Simulation summary

rutile GeO₂ (space group P4₂/mnm), Hᵢ–N_O / HSE06 (remark: N_O–H_i(+6) can rearrange into a lower defect; N_O–H_i(+6) may not be converged; the host may rearrange around N_O–H_i(+6); shallow levels aren't counted) / highest stable charge state q_max 6 e
Y₂CoGeO₆ (space group P2₁/c) / r2SCAN+U shifted to the HSE06 gap / lowest photon energy with direct absorption coefficient α_dir ≥ 1 μm⁻¹ 4.83 eV / calculated onset energy in excess of the band gap Eg 0.41 eV / lowest photon energy with direct absorption coefficient α_dir ≥ 10 μm⁻¹ 5.93 eV / direct contribution to the absorption coefficient at 589 nm 0.00 per μm / η_max of an ideal 0.5 μm thick solar cell (direct transitions only) 0.0 %
Sc₂ZrMoO₈ (space group Cmmm), (100) surface, top layer O, then O, from the bulk band edges / HSE06 / surface ionization potential (IP) 8.17 eV
K₂PaU₂S₆ (space group C2/m) / r2SCAN+rVV10 shifted to the HSE06 gap / RI at 589 nm (along b) 1.82 / index of refraction at 589 nm along a principal axis tilted 6° from a 1.90 / refractive index at 589 nm for light polarized nearly perpendicular to the ab plane 2.21